Crystal, Symmetry, System, Method, Result
monoclinic ammonium heptafluoroprotactinate, "P21/c, no. 14", "(10-1) face, terminated by F over F", r2SCAN+rVV10, outer atoms move out from slab middle (F) -0.10 Å
rhombohedral Bi8Te3, "R-3m, no. 166", "(10-11) face, terminated by Te over Bi, Bi and Bi", r2SCAN+rVV10, outer atoms move out from slab middle (Te) -0.20 Å
orthorhombic tin sesquiselenide, "Pnma, no. 62", "(100) face, terminated by Sn (out of SnSe) over Se (out of SnSe), Se, Sn (out of SnSe), Se (out of SnSe) and SnSe", r2SCAN+rVV10, outer atoms move out from slab middle (Sn) -0.03 Å
Cu2MgO3, Pmmn, "(100) surface, ending in Cu2MgO3 over Cu2MgO3", r2SCAN meta-GGA, outer atoms move out from slab middle (Cu) -0.02 Å; outer atoms move out from slab middle (O) 0.01 Å; outer atoms move out from slab middle (Mg) -0.03 Å
Nb5Ni4P4, I4/m, "(110) surface, ending in Ni over NbNiP", r2SCAN meta-GGA, outer atoms move out from slab middle (Ni) -0.29 Å
sodalite-type Li4Al3Ge3O12Br, -, "(110) face, terminated by a half layer of AlGe over 2 O", r2SCAN meta-GGA, outer atoms move out from slab middle (Al) -0.54 Å; outer atoms move out from slab middle (Ge) 0.30 Å
weberite Na2NiCrF7, -, "(010) face, terminated by a half layer of NaNiF over 2 F", r2SCAN+U, outer atoms move out from slab middle (Ni) -0.50 Å; outer atoms move out from slab middle (Na) -0.35 Å; outer atoms move out from slab middle (F) 0.50 Å
monoclinic La4PtTe2S, "P2/m, no. 10", "(100) face, terminated by a half layer of TeS over La", r2SCAN+rVV10, outer atoms move out from slab middle (Te) 0.02 Å; outer atoms move out from slab middle (S) -0.30 Å
cubic Mn2Al3, "P4132, no. 213", "(111) face, terminated by a half layer of Al over 3 Al and 3 Mn", r2SCAN meta-GGA, outer atoms move out from slab middle (Al) -0.11 Å
BaSi2O4(OH)2·2H2O, P21/c, "(010) surface, ending in H (out of O2H) over H, OH, O, H, SiOH, 2 O (out of O2H) and BaO", r2SCAN meta-GGA, outer atoms move out from slab middle (H) -1.52 Å
monoclinic SrFe3(P2O7)2, "P21/c, no. 14", "(100) face, terminated by a half layer of FeO2 over O", r2SCAN+U, outer atoms move out from slab middle (O) 0.38 Å; outer atoms move out from slab middle (Fe) -0.34 Å
spinel ZnIn2O4, Fd-3m, "(110) surface, ending in half a plane of InO2 over ZnInO2", r2SCAN meta-GGA, outer atoms move out from slab middle (O) -0.03 Å; outer atoms move out from slab middle (In) -0.15 Å
BaNiIn, C2/m, "(20-1) surface, ending in Ba over In", r2SCAN meta-GGA, outer atoms move out from slab middle (Ba) -0.64 Å
monoclinic Bi2Te2O5(TeO3)2, "P21/c, no. 14", "(001) face, terminated by O over a half layer of Te4O2 and O", r2SCAN meta-GGA, outer atoms move out from slab middle (O) -2.06 Å
trigonal hafnium tungstate, "P-3m1, no. 164", "(0001) face, terminated by O over W", r2SCAN+rVV10, outer atoms move out from slab middle (O) 0.02 Å
tetragonal Pr2Be2GeO7, "P-421m, no. 113", "(201) face, terminated by a half layer of O over a half layer of O and O", r2SCAN meta-GGA, outer atoms move out from slab middle (O) -0.31 Å
orthorhombic Nb2B3, "Cmcm, no. 63", "(131) face, terminated by B over B and Nb", r2SCAN meta-GGA, outer atoms move out from slab middle (B) -0.09 Å
monoclinic Ba2ZnO3, "C2/c, no. 15", "(10-1) face, terminated by BaZn over BaO2", r2SCAN meta-GGA, outer atoms move out from slab middle (Ba) -0.29 Å; outer atoms move out from slab middle (Zn) -0.37 Å
orthorhombic InAsSe3, "Cmc21, no. 36", "(150) face, terminated by Se over AsSe", r2SCAN+rVV10, outer atoms move out from slab middle (Se) -0.08 Å
double perovskite Ca2FeReO6, -, "(010) face, terminated by a half layer of O over a half layer of O, Ca, O, FeRe, O, Ca, 2 O, 2 O and Ca", r2SCAN meta-GGA, outer atoms move out from slab middle (O) -0.17 Å
alpha″-Fe8N, -, "(101) face, terminated by a half layer of N over 3 Fe", r2SCAN meta-GGA, outer atoms move out from slab middle (N) -0.12 Å
orthorhombic Y2Ir3Si5, "Ibam, no. 72", "(010) face, terminated by Si over Ir", r2SCAN meta-GGA, outer atoms move out from slab middle (Si) -0.31 Å
C5H9CdClN2S3, P-1, "(010) surface, ending in S over C, H, H and H", r2SCAN+rVV10, outer atoms move out from slab middle (S) -0.26 Å
hexagonal potassium nickel trichloride, "P63cm, no. 185", "(11-20) face, terminated by KCl over 2 Cl", r2SCAN+U, outer atoms move out from slab middle (Cl) 0.01 Å; outer atoms move out from slab middle (K) -0.39 Å